ordered AgAlS1.5Te0.5 [C2, No. 5], +1.6% axial strain in the [001] direction / MS-PBEl / mean electron mass: 0.22 electron masses
Ta4ZnC2S [P-6m2, No. 187] / r²SCAN / density of states within about 0.2 eV of the Fermi level: 0.430 states/eV per atom
ytterbium technetium oxide YbTcO3 [R3c, No. 161] / r²SCAN / states at Fermi level with spin-orbit coupling: 0.43 per eV per atom
AlVO4 (aluminum vanadate) [P-1, No. 2], Al interstitial (Al_i) / HSE / transition level above valence band (+3/+2): 1.50 eV / transition level below conduction band (+3/+2): 3.21 eV / transition level above valence band (+2/0): 2.82 eV / transition level below conduction band (+2/0): 1.90 eV
ZnSbO2Br [P21/m] / r2SCAN+rVV10 shifted to the HSE06 gap / refractive index at long wavelengths: 2.09 / electronic permittivity: 4.35 / refractive index at 589 nm: 2.16 / birefringence at long wavelengths: 0.060 / birefringence at 589 nm: 0.064 / Abbe number: 21
sodium manganese arsenide NaMnAs [P4/nmm, No. 129], at a pressure of 4.5 GPa / HSE (remark: doubtful: it relaxed to a cell whose proportions differ from the given one's by over 8%) / transverse speed of sound in a polycrystal: 2.463 km/s / elastic Debye temperature: 299.8 K
Sc6Zn3Al intermetallic [P2_1/m, No. 11] / r²SCAN / field gradient Vzz (Al): -0.67 ×10²¹ V/m² / field gradient's asymmetry (Al): 0.98 / quadrupole coupling size (Al): 2.36 MHz / highest NQR line (Al): 0.626 MHz
cerium palladium rhodium boride Ce2PdRh5B2 [I4/mmm, No. 139] / r²SCAN / density of states within about 0.2 eV of the Fermi level: 1.918 states/eV per atom / spin polarisation near the Fermi level: 92.44 % / largest spin moment on one atom: 0.484 μB